When LaHfN2 in R-3m is calculated with DFT (r2SCAN), the cell volume (hexagonal axes, 12 atoms) is 171.7 Å³ and the volume per atom is 14.31 Å³. When CrMoF6 in R-3 is calculated with r²SCAN+U+rVV10, the cell volume (hexagonal axes) is 296.2 Å³ and the number of formula units Z is 3. When Na7Mn5O12 in C2 is calculated with PBE+U, the cell volume is 533.3 Å³ and the number of formula units Z is 2. We ran revTPSS on B1 MgSe and found that its cell volume (8 atoms) is 164.5 Å³. We ran DFT (r2SCAN) on BaPt3Al2 in P6/mmm and found that its cell volume is 114.1 Å³ and its number of atoms in the cell is 6. We ran DFT (r2SCAN) on SrZn(CO3)2 in P-4n2 and found that its cell volume is 267.6 Å³, its number of atoms in the cell is 20 and its volume per atom is 13.38 Å³. When Ru2CoSn in P4/mmm is calculated with SevenNet-l3i5 (machine-learned potential), the cell volume is 59.24 Å³, the number of formula units Z is 1 and the volume per atom is 14.81 Å³. When FeNiO2 in C2/m is calculated with revPBE, the cell volume (Z = 2) is 78.87 Å³ and the volume per atom is 9.858 Å³. When NaNbO3 in Amm2 is calculated with revPBE, the cell volume (10 atoms) is 130.1 Å³. We ran DFT-PBEsol on In4PSb3 in Cm and found that its cell volume (16 atoms) is 514.0 Å³ and its volume per atom is 32.12 Å³. When CaB4O7 in P2_1/c is calculated with HSEsol, the cell volume (96 atoms) is 934.1 Å³. When layered hexagonal AlN in P6_3/mmc is calculated with DFT-PBE, the cell volume (4 atoms) is 39.68 Å³ and the volume per atom is 9.920 Å³. When epsilon-Fe2N-type W2C is calculated with optPBE-vdW, the cell volume (Z = 3) is 115.0 Å³. When ScNHI in Cmcm is calculated with r²SCAN+rVV10, the cell volume (16 atoms) is 316.0 Å³ and the volume per atom is 19.75 Å³. We ran r²SCAN+rVV10 on YSc2AlN4 in P2/m and found that its cell volume (Z = 1) is 92.42 Å³. When L11 CoPt in R-3m is calculated with MEAM (force field), the cell volume (hexagonal axes, 6 atoms) is 81.73 Å³. When two-layer pseudowollastonite (CaSiO3) is calculated with rigid-ion Morse (force field), the cell volume is 807.2 Å³ and the number of atoms in the cell is 60. When Co2Zn2CdSn in Amm2 is calculated with DFT-PBEsol, the cell volume (Z = 2) is 197.6 Å³. When TiRu2Ni3Al4 in P4mm is calculated with DFT-PBEsol, the cell volume (Z = 1) is 126.5 Å³ and the volume per atom is 12.65 Å³. We ran hybrid DFT (HSE06) on OsAlO4 in P2_1/c (remark: doubtful) and found that its cell volume is 117.5 Å³, its number of formula units Z is 2 and its volume per atom is 9.790 Å³. We ran PET-OMat-S (machine-learned potential) on Be4SbAsN6 in Cm and found that its cell volume (Z = 2) is 224.3 Å³. We ran DFT (r2SCAN) on W18C19 in P-6 and found that its cell volume (Z = 1) is 395.9 Å³. When Tl3AlF6 in Fm-3m is calculated with DFT (r2SCAN), the cell volume (40 atoms) is 694.4 Å³. When cubic perovskite SrHfO3 is calculated with DFT (r2SCAN), the cell volume (Z = 1) is 69.21 Å³. When Co in Pm-3n is calculated with PET-OMat-S (machine-learned potential), the cell volume (8 atoms) is 88.22 Å³. We ran DFT-PBEsol on Bi2TaSbO8 in P2/c and found that its cell volume (Z = 2) is 377.6 Å³. When Al4Te3SeAt4 in P1 is calculated with rVV10, the cell volume is 440.9 Å³ and the number of formula units Z is 1. When SrY2Ag2Al7 in R-3m is calculated with DFT (r2SCAN), the cell volume (hexagonal axes) is 723.2 Å³ and the number of atoms in the cell is 36. We ran hybrid DFT (HSE06) on Ba2LaBiO6 in C2/m and found that its cell volume (20 atoms) is 337.4 Å³. We ran DFT (r2SCAN) on Fr2TlGaCl6 in Fm-3m and found that its cell volume is 1284 Å³ and its number of atoms in the cell is 40. We ran SevenNet-0 (machine-learned potential) on NbW3CoNi3Ge4 in Pm and found that its cell volume is 166.9 Å³, its number of formula units Z is 1 and its volume per atom is 13.91 Å³. We ran MACE-MPA-0 (machine-learned potential) on D03 Fe3Ga in Fm-3m and found that its cell volume is 196.9 Å³ and its number of atoms in the cell is 16.